DFT results

[r²SCAN+rVV10] yttrium bismuth telluride (YBiTe₃) (R3m, #160): cell volume (hexagonal axes) = 517.6 Å³, number of atoms in the cell = 15
[PET-OMat-S (machine-learned potential)] potassium copper phosphide (K₅CuP₂) (R-3m, #166): cell volume (hexagonal axes) = 715.4 Å³, number of atoms in the cell = 24, volume per atom = 29.81 Å³
[r²SCAN+U] rubidium potassium plutonium iodide (RbK₂PuI₈) (P-1, #2): cell volume = 526.9 Å³, number of formula units Z = 1
[r2SCAN] Sr-Mg-Ag-In compound Sr₂MgAg₃In₄ (P-4m2, #115): cell volume (Z = 1) = 258.6 Å³